Task: estimate the r²SCAN result for trigonal NiAgSn2 (space group P-3m1).
Answer: unit-cell volume (Z = 1) 79.28 Å³

Q: What does r²SCAN+rVV10 give for orthorhombic ordered LiI0.5Br0.5 (space group Pmc21)?
A: The unit cell volume is 226.5 Å³ and the number of atoms in the cell is 8.

Q: What does mBEEF give for orthorhombic CoBiSe (space group Pmn21)?
A: The volume of the conventional unit cell (Z = 2) is 116.7 Å³.

Q: What does GGA-PBEsol give for orthorhombic K2Mg2SbAs (space group Imma)?
A: The conventional cell volume is 696.6 Å³ and the number of formula units Z is 4.

Task: estimate the DFT-LDA result for Ni6PSn2 (space group P-62m).
Answer: conventional cell volume 112.6 Å³ and number of formula units Z 1

Task: estimate the PET-OMat-S+D3(BJ) (machine-learned potential) result for trigonal WSSe (space group P-3m1).
Answer: unit-cell volume 112.8 Å³, number of atoms in the cell 6 and volume per atom 18.80 Å³

Task: estimate the GGA-PBEsol result for monoclinic Pb2BeSnTe4 (space group P2/m).
Answer: volume of the unit cell (Z = 1) 231.7 Å³

Task: estimate the r²SCAN+U result for Rb2MnO4 (space group C2/m).
Answer: volume of the unit cell (Z = 4) 521.9 Å³

Task: estimate the r²SCAN result for orthorhombic SrCaAgSi3 (space group Fmmm).
Answer: cell volume V (Z = 8) 1092 Å³

Task: estimate the r²SCAN result for PaPt3 (space group Pm-3m).
Answer: unit cell volume (Z = 1) 72.56 Å³ and volume per atom 18.14 Å³

Task: estimate the HSE06+D3 result for orthorhombic LuYO2I2 (space group Pmma).
Answer: unit cell volume 264.5 Å³, number of formula units Z 2 and volume per atom 22.04 Å³

Q: What does GGA-PBEsol give for tetragonal K2TeO2F4 (space group I4/m)?
A: The cell volume (18 atoms) is 297.5 Å³.